DFT results

With BEEF-vdW, we obtain for Au8Ga3Sn2 (C2/m) (remark: doubtful: it includes the strain energy of another functional's geometry) a formation energy of -0.03 eV/atom.
With r2SCAN+rVV10, we obtain for K₄I₃Cl (Cmmm) a formation energy of -1.82 eV/atom.
Calculations on Co₅CuAl₆ (Cmmm) with hybrid DFT (HSE06) (remark: doubtful) yield a formation energy of -0.48 eV/atom.
With hybrid DFT (HSE06), we obtain for Ca₂ScRuO₆ (Fm3̄m) (remark: not the ground state) a formation energy of -2.48 eV/atom.